Simulation summary

Within HSE06 + spin-orbit coupling, positive charge carriers (holes) in Cd3Zn2TeSe4 [No. 44] is found to have a thermoelectric power at 600 K and a carrier density of 1e+18 cm⁻³ of 568 uV/K, a thermoelectric power at 600 K and a carrier density of 1e+19 cm⁻³ of 370 uV/K, a thermoelectric power at 600 K and a carrier density of 1e+20 cm⁻³ of 174 uV/K and a thermoelectric power at 600 K and a carrier density of 1e+21 cm⁻³ of 31 uV/K.
Holes in Ga2SbP [I-42d] was studied in r2SCAN + spin-orbit coupling (remark: The undoped crystal's own electrons and holes change the coefficient by 10 μV/K or more up to 10¹⁸ per cm³ at 900 K, and the second set's often at heavier doping and lower temperature too. Those values hang on the gap, and on giving electrons and holes the same relaxation time. r2SCAN usually makes a gap too narrow. HSE06 gives these bands a gap of 1.53 eV), where its thermoelectric power at 600 K and a carrier density of 1e+18 cm⁻³ equals 536 uV/K, its thermoelectric power at 600 K and a carrier density of 1e+19 cm⁻³ equals 344 uV/K, its thermoelectric power at 600 K and a carrier density of 1e+20 cm⁻³ equals 177 uV/K and its thermoelectric power at 600 K and a carrier density of 1e+21 cm⁻³ equals 73 uV/K.
Within r2SCAN + spin-orbit coupling, positive charge carriers (holes) in Cu2MoO4 [No. 70] is found to have a thermoelectric power at 600 K and a carrier density of 1e+18 cm⁻³ of 646 uV/K, a thermoelectric power at 600 K and a carrier density of 1e+19 cm⁻³ of 448 uV/K, a thermoelectric power at 600 K and a carrier density of 1e+20 cm⁻³ of 254 uV/K and a thermoelectric power at 600 K and a carrier density of 1e+21 cm⁻³ of 90 uV/K.
Within r2SCAN + spin-orbit coupling, holes in Cs2Hg3S4 [Ibam] (remark: The holes are so heavy that they may hop rather than move in bands, which the calculation assumes) is found to have a thermoelectric power at 600 K and a carrier density of 1e+18 cm⁻³ of 809 uV/K, a thermoelectric power at 600 K and a carrier density of 1e+19 cm⁻³ of 611 uV/K, a thermoelectric power at 600 K and a carrier density of 1e+20 cm⁻³ of 413 uV/K and a thermoelectric power at 600 K and a carrier density of 1e+21 cm⁻³ of 220 uV/K.
Within HSE06 + spin-orbit coupling, positive charge carriers (holes) in Sn6SiO8 [No. 186] is found to have a thermoelectric power at 600 K and a carrier density of 1e+18 cm⁻³ of 761 uV/K, a thermoelectric power at 600 K and a carrier density of 1e+19 cm⁻³ of 562 uV/K, a thermoelectric power at 600 K and a carrier density of 1e+20 cm⁻³ of 363 uV/K and a thermoelectric power at 600 K and a carrier density of 1e+21 cm⁻³ of 159 uV/K.
N-type carriers in CuGa2AsS2 [No. 119] was studied in HSE06 + spin-orbit coupling, where its thermoelectric power at 600 K and a carrier density of 1e+18 cm⁻³ equals -352 uV/K, its thermoelectric power at 600 K and a carrier density of 1e+19 cm⁻³ equals -171 uV/K and its thermoelectric power at 600 K and a carrier density of 1e+20 cm⁻³ equals -59 uV/K.
Within r2SCAN + spin-orbit coupling, n-type carriers in SrMg2WN4 [No. 31] is found to have a thermoelectric power at 600 K and a carrier density of 1e+18 cm⁻³ of -579 uV/K, a thermoelectric power at 600 K and a carrier density of 1e+19 cm⁻³ of -382 uV/K, a thermoelectric power at 600 K and a carrier density of 1e+20 cm⁻³ of -191 uV/K and a thermoelectric power at 600 K and a carrier density of 1e+21 cm⁻³ of -59 uV/K.
Positive charge carriers (holes) in γ-Ca2SiO4 was studied in r2SCAN + spin-orbit coupling, where its thermoelectric power at 600 K and a carrier density of 1e+18 cm⁻³ equals 781 uV/K, its thermoelectric power at 600 K and a carrier density of 1e+19 cm⁻³ equals 582 uV/K, its thermoelectric power at 600 K and a carrier density of 1e+20 cm⁻³ equals 384 uV/K and its thermoelectric power at 600 K and a carrier density of 1e+21 cm⁻³ equals 188 uV/K.
N-type carriers in BaAuSeF [No. 67] was studied in HSE06 + spin-orbit coupling, where its thermoelectric power at 600 K and a carrier density of 1e+18 cm⁻³ equals -548 uV/K, its thermoelectric power at 600 K and a carrier density of 1e+19 cm⁻³ equals -352 uV/K, its thermoelectric power at 600 K and a carrier density of 1e+20 cm⁻³ equals -176 uV/K and its thermoelectric power at 600 K and a carrier density of 1e+21 cm⁻³ equals -59 uV/K.
Within HSE06 + spin-orbit coupling, electrons in Ba3Al4O9 [P-1] is found to have a thermoelectric power at 600 K and a carrier density of 1e+18 cm⁻³ of -479 uV/K, a thermoelectric power at 600 K and a carrier density of 1e+19 cm⁻³ of -284 uV/K and a thermoelectric power at 600 K and a carrier density of 1e+20 cm⁻³ of -113 uV/K.
Within HSE06 + spin-orbit coupling, electrons in Ge2As2Se5 [P-3m1] is found to have a thermoelectric power at 600 K and a carrier density of 1e+18 cm⁻³ of -551 uV/K, a thermoelectric power at 600 K and a carrier density of 1e+19 cm⁻³ of -382 uV/K, a thermoelectric power at 600 K and a carrier density of 1e+20 cm⁻³ of -194 uV/K and a thermoelectric power at 600 K and a carrier density of 1e+21 cm⁻³ of -96 uV/K.
Positive charge carriers (holes) in La3NS3 [No. 62] was studied in HSE06 + spin-orbit coupling, where its thermoelectric power at 600 K and a carrier density of 1e+18 cm⁻³ equals 724 uV/K, its thermoelectric power at 600 K and a carrier density of 1e+19 cm⁻³ equals 526 uV/K, its thermoelectric power at 600 K and a carrier density of 1e+20 cm⁻³ equals 328 uV/K and its thermoelectric power at 600 K and a carrier density of 1e+21 cm⁻³ equals 139 uV/K.